DFT results

Crystal & Symmetry & Theory & Density [g/cm³] & Energy above competing phases [meV/atom] & States at Fermi level [per eV per atom] \\
\hline
Dy$_3$Er$_3$Pb$_2$B$_2$ & R-3m, no. 166 & r2SCAN & 9.52 & 46 & 0.25 \\